Calculated properties

Q: What does r2SCAN give for hexagonal Sc6Rh5Al7 in P63/mcm, no. 193?
A: The Sc-site Vzz is 1.02 ×10²¹ V/m², the EFG asymmetry parameter η at the Sc site is 0.91, the Sc NQCC (absolute value) is 5.45 MHz and the highest Sc NQR frequency is 1.06 MHz.

Q: What does r2SCAN give for huntite-type TbGa3(BO3)4?
A: The Ga-site Vzz is -1.23 ×10²¹ V/m², the EFG asymmetry parameter η at the Ga site is 0.07, the Ga NQCC (absolute value) is 5.10 MHz and the highest Ga NQR frequency is 2.55 MHz.

Task: estimate the r²SCAN+rVV10 result for monoclinic YInGeS4 in P21, no. 4.
Answer: Ge-site Vzz -2.51 ×10²¹ V/m², EFG asymmetry parameter η at the Ge site 0.92, Ge NQCC (absolute value) 11.9 MHz and highest Ge NQR frequency 1.84 MHz

Q: What does r2SCAN give for SrMg4Ga in Cmcm?
A: The Sr-site Vzz is 3.70 ×10²¹ V/m², the EFG asymmetry parameter η at the Sr site is 0.32, the Sr NQCC (absolute value) is 27.3 MHz, the highest Sr NQR frequency is 4.51 MHz, the Ga-site Vzz is -2.35 ×10²¹ V/m² and the EFG asymmetry parameter η at the Ga site is 0.44.

Task: estimate the r2SCAN result for tetragonal CaYZnIn in P4mm, no. 99.
Answer: Ca-site Vzz -0.47 ×10²¹ V/m², EFG asymmetry parameter η at the Ca site 0.00, Ca NQCC (absolute value) 0.462 MHz, highest Ca NQR frequency 0.099 MHz and Zn-site Vzz 3.06 ×10²¹ V/m²

Task: estimate the r2SCAN result for LaAgSi in P63mc.
Answer: Si-site Vzz -1.44 ×10²¹ V/m² and EFG asymmetry parameter η at the Si site 0.00

Task: estimate the r2SCAN result for monoclinic Hf2Ti5In5 in C2/m, no. 12.
Answer: Hf-site Vzz -9.66 ×10²¹ V/m², EFG asymmetry parameter η at the Hf site 0.12, Hf NQCC (absolute value) 787 MHz and highest Hf NQR frequency 169 MHz

Q: What does r2SCAN give for Ca2Cu2Zn in Immm?
A: The Ca-site Vzz is -1.50 ×10²¹ V/m², the EFG asymmetry parameter η at the Ca site is 0.52, the Ca NQCC (absolute value) is 1.48 MHz, the highest Ca NQR frequency is 0.309 MHz, the Cu-site Vzz is 4.78 ×10²¹ V/m² and the EFG asymmetry parameter η at the Cu site is 0.49.

Q: What does r2SCAN give for tetragonal VRu4Ga3 in I4/mmm, no. 139?
A: The V-site Vzz is -0.84 ×10²¹ V/m², the EFG asymmetry parameter η at the V site is 0.00, the V NQCC (absolute value) is 1.05 MHz, the highest V NQR frequency is 0.226 MHz, the Ru-site Vzz is 0.67 ×10²¹ V/m² and the EFG asymmetry parameter η at the Ru site is 0.34.

Task: estimate the r2SCAN result for orthorhombic YScGaGe in Amm2, no. 38.
Answer: Ga-site Vzz -5.52 ×10²¹ V/m², EFG asymmetry parameter η at the Ga site 0.63, Ga NQCC (absolute value) 22.8 MHz, highest Ga NQR frequency 12.1 MHz, Ge-site Vzz -4.26 ×10²¹ V/m² and EFG asymmetry parameter η at the Ge site 0.89

Q: What does r²SCAN+U give for cubic Cu6FeO8 in Fm-3m, no. 225?
A: The Cu-site Vzz is -4.04 ×10²¹ V/m², the EFG asymmetry parameter η at the Cu site is 0.33, the Cu NQCC (absolute value) is 21.5 MHz, the highest Cu NQR frequency is 10.9 MHz, the Fe-site Vzz is -2.08 ×10²¹ V/m² and the EFG asymmetry parameter η at the Fe site is 0.93.

Q: What does r2SCAN give for tetragonal LaZnIn3 in I-4m2, no. 119?
A: The La-site Vzz is 4.64 ×10²¹ V/m², the EFG asymmetry parameter η at the La site is 0.00, the La NQCC (absolute value) is 23.1 MHz, the highest La NQR frequency is 4.95 MHz, the Zn-site Vzz is -3.69 ×10²¹ V/m² and the EFG asymmetry parameter η at the Zn site is 0.00.

Q: What does r2SCAN give for monoclinic BaLa2F8 in C2/m, no. 12?
A: The Ba-site Vzz is 6.62 ×10²¹ V/m², the EFG asymmetry parameter η at the Ba site is 0.21, the Ba NQCC (absolute value) is 37.8 MHz, the highest Ba NQR frequency is 19.0 MHz, the La-site Vzz is 9.52 ×10²¹ V/m² and the EFG asymmetry parameter η at the La site is 0.23.

Q: What does r2SCAN give for orthorhombic Ba2PtIrN2 in Pmmm, no. 47?
A: The Ba-site Vzz is -15.5 ×10²¹ V/m², the EFG asymmetry parameter η at the Ba site is 0.01, the Ba NQCC (absolute value) is 88.4 MHz and the highest Ba NQR frequency is 44.2 MHz.

Task: estimate the r2SCAN result for Al(SeO4)F in C2/c.
Answer: Al-site Vzz -0.74 ×10²¹ V/m², EFG asymmetry parameter η at the Al site 0.39, Al NQCC (absolute value) 2.64 MHz, highest Al NQR frequency 0.769 MHz, Se-site Vzz 1.59 ×10²¹ V/m² and EFG asymmetry parameter η at the Se site 0.65

Q: What does r2SCAN give for monoclinic Y5Tc2O12 in C2/m, no. 12?
A: The Tc-site Vzz is 10.1 ×10²¹ V/m², the EFG asymmetry parameter η at the Tc site is 0.69, the Tc NQCC (absolute value) is 31.6 MHz and the highest Tc NQR frequency is 5.05 MHz.

Task: estimate the r²SCAN+rVV10 result for PbBi2Se4 in R-3m.
Answer: Pb-site Vzz -1.35 ×10²¹ V/m², EFG asymmetry parameter η at the Pb site 0.00, Bi-site Vzz 0.81 ×10²¹ V/m², EFG asymmetry parameter η at the Bi site 0.00, Bi NQCC (absolute value) 8.26 MHz and highest Bi NQR frequency 1.38 MHz

Q: What does r²SCAN+rVV10 give for trigonal Ta3TeBr4Cl3 in P3m1, no. 156?
A: The Cl-site Vzz is -5.98 ×10²¹ V/m², the EFG asymmetry parameter η at the Cl site is 0.29, the Cl NQCC (absolute value) is 11.8 MHz and the highest Cl NQR frequency is 5.99 MHz.

Task: estimate the r²SCAN+U result for Li2Fe(SO4)2 in P21/c.
Answer: S-site Vzz 0.96 ×10²¹ V/m², EFG asymmetry parameter η at the S site 0.98, S NQCC (absolute value) 1.60 MHz and highest S NQR frequency 0.923 MHz

Task: estimate the r²SCAN+rVV10 result for triclinic KCeHg2Br8 in P-1, no. 2.
Answer: K-site Vzz 1.07 ×10²¹ V/m², EFG asymmetry parameter η at the K site 0.74, K NQCC (absolute value) 1.56 MHz and highest K NQR frequency 0.845 MHz

Q: What does r2SCAN give for SrAg2RuF8 in P2/m?
A: The Ru-site Vzz is 17.2 ×10²¹ V/m², the EFG asymmetry parameter η at the Ru site is 0.32, the Ru NQCC (absolute value) is 192 MHz and the highest Ru NQR frequency is 56.4 MHz.

Q: What does r2SCAN give for tetragonal ScAgGe2 in P4/mmm, no. 123?
A: The Sc-site Vzz is -0.22 ×10²¹ V/m², the EFG asymmetry parameter η at the Sc site is 0.00, the Sc NQCC (absolute value) is 1.19 MHz, the highest Sc NQR frequency is 0.255 MHz, the Ag-site Vzz is 0.83 ×10²¹ V/m² and the EFG asymmetry parameter η at the Ag site is 0.00.

Task: estimate the r2SCAN result for orthorhombic NbMnNi in Imma, no. 74.
Answer: Nb-site Vzz 2.03 ×10²¹ V/m², EFG asymmetry parameter η at the Nb site 0.30, Nb NQCC (absolute value) 15.7 MHz, highest Nb NQR frequency 2.60 MHz, Mn-site Vzz -0.93 ×10²¹ V/m² and EFG asymmetry parameter η at the Mn site 0.65